PBEsol+DMFT gives Co4CuSe8 (F-43m) (-1.2% uniaxial deformation along [001]) a largest lasting moment of a d shell in the paramagnet of 0.118 μB, a largest instantaneous moment of a d shell of 1.357 μB and a mass enhancement of the quasiparticles of 1.160.
PBEsol+DMFT gives IrCo2Ga (F-43m) a largest lasting moment of a d shell in the paramagnet of 1.813 μB and a largest instantaneous moment of a d shell of 1.991 μB.
PBEsol+DMFT gives LiNbOsSi (F-43m) a largest lasting moment of a d shell in the paramagnet of 0.000 μB and a largest instantaneous moment of a d shell of 1.675 μB.
PBEsol+DMFT gives NiCoS2 (P-4m2) a largest lasting moment of a d shell in the paramagnet of 0.522 μB, a largest instantaneous moment of a d shell of 1.616 μB and a mass enhancement of the quasiparticles of 1.531.
PBEsol+DMFT gives Ti2FeCoSb2 (R3m) a largest lasting moment of a d shell in the paramagnet of 0.942 μB, a largest instantaneous moment of a d shell of 1.857 μB and a mass enhancement of the quasiparticles of 1.838.
PBEsol+DMFT predicts that VMnFeCo (F-43m) has a largest lasting moment of a d shell in the paramagnet of 2.077 μB and a largest instantaneous moment of a d shell of 2.779 μB.
PBEsol+DMFT predicts that HfMnAuRh (F-43m) has a largest lasting moment of a d shell in the paramagnet of 3.856 μB and a largest instantaneous moment of a d shell of 3.955 μB.
PBEsol+DMFT predicts that Hf2CrN3 (Immm) has a largest lasting moment of a d shell in the paramagnet of 2.378 μB and a largest instantaneous moment of a d shell of 2.798 μB.
PBEsol+DMFT gives a (111) slab of L12 titanium trialuminide (Pm-3m) (film thickness 4.6 Å) a largest lasting moment of a d shell in the paramagnet of 0.406 μB and a largest instantaneous moment of a d shell of 1.692 μB.
PBEsol+DMFT predicts that Co substituting for Cr (next to 1 Cr, 1 Se and 5 Te) in Cr5Te6Se2 (C2/m) (1 in 10) has a largest lasting moment of a d shell in the paramagnet of 3.419 μB and a largest instantaneous moment of a d shell of 3.639 μB.
PBEsol+DMFT gives SrRuPb2O6 (R-3) a largest lasting moment of a d shell in the paramagnet of 1.330 μB and a largest instantaneous moment of a d shell of 2.071 μB.
PBEsol+DMFT predicts that Ni substituting for Hf in Hf2Si (I4/mcm) (6.25% Ni) has a largest lasting moment of a d shell in the paramagnet of 0.108 μB and a largest instantaneous moment of a d shell of 1.061 μB.
PBEsol+DMFT predicts that ZrNb2TaS8 (P3m1) has a largest lasting moment of a d shell in the paramagnet of 0.283 μB, a largest instantaneous moment of a d shell of 1.692 μB and a mass enhancement of the quasiparticles of 1.145.
PBEsol+DMFT gives Fe3GaSi2 (P6/mmm) a largest lasting moment of a d shell in the paramagnet of 1.050 μB, a largest instantaneous moment of a d shell of 1.922 μB and a mass enhancement of the quasiparticles of 2.712.
PBEsol+DMFT gives VAu6Cu (P4/mmm) a largest lasting moment of a d shell in the paramagnet of 3.239 μB and a largest instantaneous moment of a d shell of 3.416 μB.
PBEsol+DMFT predicts that a neutral scandium vacancy in ScTaFe4 (F-43m) (cell size N_atoms = 24) has a largest lasting moment of a d shell in the paramagnet of 1.171 μB and a largest instantaneous moment of a d shell of 2.114 μB.